DFT results

rhombohedral Li₈CeO₆ (R3̄), p-type conduction; HSE06 + spin-orbit coupling; Seebeck coefficient at 300 K (doping 1e+18 per cm³): 752 μV/K; Seebeck coefficient at 300 K (doping 1e+19 per cm³): 554 μV/K; Seebeck coefficient at 300 K (doping 1e+20 per cm³): 356 μV/K; Seebeck coefficient at 300 K (doping 1e+21 per cm³): 162 μV/K
tetragonal K₂MgCoF₆ (P4/mmm); r2SCAN+U shifted to the HSE06 gap; refractive index at 589 nm (across c): 1.47; refractive index at 589 nm (along c): 1.46
rhombohedral NaTlSr₂Cl₆ (R3); r2SCAN+rVV10; electron density of states mass: 1.1 m_e; effective density of conduction states at 300 K: 2.8e+19 per cm³; distance to the next conduction band: 1.15 eV; hole mass: 5.5 m_e; hole density of states mass: 6.4 m_e; effective density of valence states at 300 K: 4e+20 per cm³
trigonal CoAlOsO₆ (P3̄1c); r2SCAN+U; field gradient Vzz (Co): 8.18 ×10²¹ V/m²; field gradient's asymmetry (Co): 0.00; quadrupole coupling size (Co): 83.1 MHz; highest NQR line (Co): 17.8 MHz; field gradient's asymmetry (Al): 0.00
tetragonal Hf₂ReB₂(201) surface (P4/mbm); DFT-PBEsol; surface energy: 3.20 J/m²
trigonal Bi₄As₂S₃ (P3̄m1); r2SCAN+rVV10 and r2SCAN; strongest Raman line: 125 cm-1; strongest Raman line percent of area: 50; strongest Raman line efficiency: 210000 ×10⁻⁹ per cm per sr; total Raman efficiency: 410000 ×10⁻⁹ per cm per sr; mean electronic permittivity: 25.69
tetragonal MnZnSn₄ (I4/mcm); DFT-r2SCAN; magnetic moment: 0.00 μB per atom
LaMgRh (Pnma); DFT-r2SCAN; nearest neighbours (Mg–Rh): 2.78 Å; nearest neighbours (La–Rh): 2.98 Å
trigonal BaSnP₂Se₈ (P3̄), for T = 300 K; r2SCAN+rVV10; lattice thermal conductivity within one 100 nm grain (a): 0.49 W/(m K); lattice thermal conductivity within one 100 nm grain (b): 0.49 W/(m K); lattice thermal conductivity within one 100 nm grain (c): 0.39 W/(m K)
RbSc(SO4)2 (P-3m1); DFT-r2SCAN; volume: 15.9 Å³ per atom
orthorhombic Sc₂Se₂Te (Immm); DFT (LDA); lowest optical phonon at the zone centre (negative if imaginary): 49.91 cm⁻¹
rhombohedral NaCrSeS (R3m); DFT-r2SCAN; mean phonon frequency (Na): 162 cm-1; mean phonon frequency (Cr): 224 cm-1; mean phonon frequency (Se): 152 cm-1; mean phonon frequency (S): 242 cm-1
orthorhombic BaCu₂Ga₅ (Immm); DFT-r2SCAN; shear modulus: 40.0 GPa; Young's modulus: 100 GPa; Poisson ratio: 0.25; density: 6.80 g/cm³; hydrostatic bulk modulus: 66.1 GPa; universal anisotropy index: 0.38
C13H10CuN2O6 (P-1); r2SCAN+rVV10; hole mass (at 5° from [101]): 7.4 m_e; hole mass (at 15° from [011]): 28 m_e
cubic HfTe₃O₈ (Ia3̄); DFT-r2SCAN; energy above hull: 0.0 meV/atom; cohesive energy: 4.76 eV/atom; density: 6.25 g/cm³; formation energy with spin-orbit coupling: -1.756 eV/atom
tetragonal LaNiGe (I4₁md); DFT-r2SCAN; bulk modulus: 94 GPa
hexagonal Nb₂AlC(0001)/hexagonal strontium(0001); r2SCAN+rVV10; work of separation: 2.00 J/m²; shortest distance across: 3.11 Å; contact potential: 1.97 eV
monoclinic BSCl (P2₁/m); PET-MAD-S 1.6+D3(BJ) (machine-learned potential); volume: 18.9 Å³ per atom
double perovskite tricalcium tungstate; DFT-r2SCAN; electron effective mass: 1.40 electron masses
AuSn4SeS2 (P2/m); DFT-r2SCAN; elastic constant (C11): 94.7 GPa; elastic constant (C12): 36.7 GPa; elastic constant (C13): 57.9 GPa; elastic constant (C22): 82.1 GPa; elastic constant (C23): 43.6 GPa; elastic constant (C33): 82.3 GPa
SrAuZnSi2 (I-4m2); DFT-r2SCAN (remark: metallic, and in good metals electrons carry most of the heat); electronic thermal conductivity by Wiedemann Franz at 300 K: 42 W/(m K); bulk over shear modulus: 1.68; longitudinal sound speed: 4.68 km/s; transverse sound speed: 2.70 km/s; mean sound speed: 3.00 km/s; Debye temperature: 333 K; minimum lattice thermal conductivity: 0.78 W/(m K)
monoclinic Ba₂Ti₄O₉F₂ (C2/m), for T = 300 K; DFT-r2SCAN; lattice thermal conductivity: 3.5 W/(m K); isotopically pure lattice thermal conductivity: 3.5 W/(m K); lattice thermal conductivity in 100 nm grains: 2.7 W/(m K); lattice thermal diffusivity: 1.4 mm²/s; isochoric heat capacity: 2.55 MJ/(m³ K); heat capacity weighted anharmonic linewidth percent of frequency: 3.5
Se₃₇.₇As₃₅Te₂₇.₃ glass; DFT-HSE06 (remark: a learned potential made the glass); theoretical gap without tail states: 1.80 eV
orthorhombic TiAsSe (Immm); DFT-HSE06; theoretical band gap: 0.00 eV